Simulation summary

We ran r2SCAN, quasi-harmonic to first order, at constant pressure, with the electrons' part, if any on Al1 Ca2 O4 (space group I4/mmm) and found that its r2SCAN isobaric heat capacity at 300 K is 145.6 J/(mol K).
When In3 S6 Y1 (space group P21/m) is calculated with r2SCAN+rVV10, quasi-harmonic to first order, at constant pressure, with the electrons' part, if any, the r2SCAN isobaric heat capacity at 300 K is 233 J/(mol K).
When Heusler Co2TiSi is calculated with r2SCAN, quasi-harmonic to first order, at constant pressure, with the electrons' part, if any, the r2SCAN isobaric heat capacity at 300 K is 89.6 J/(mol K).
When B1 Be2 N4 P1 (space group I-4) is calculated with r2SCAN, quasi-harmonic to first order, at constant pressure, with the electrons' part, if any, the r2SCAN isobaric heat capacity at 300 K is 89.6 J/(mol K).